Calculated properties

Crystal  Symmetry  Case  Method  Result
NbCuSi2  P4/nmm  -  DFT-r2SCAN  a-axis resistivity at 300 K 29 μΩ·cm; resistivity ρc at T = 300 K 24 μΩ·cm
CeAgSi2  Cmcm  -  DFT-r2SCAN  Fermi-level DOS projected onto Ce 5d orbitals (per eV per Ce atom) 0.33; Fermi-level DOS projected onto Ce 4f orbitals (per eV per Ce atom) 0.68; Fermi-level DOS projected onto Ag 4d orbitals (per eV per Ag atom) 0.052; Fermi-level DOS projected onto Si 3p orbitals (per eV per Si atom) 0.18
MgB2Se4  I4/m  -  DFT-HSE06  electron effective mass 0.50 m0
(100)-oriented CaMg5La2 surface  I4/mmm  film 7.4 angstroms in thickness  DFT-r2SCAN  density of states N(E) averaged over approximately EF ± 0.2 eV 1.084 states/eV per atom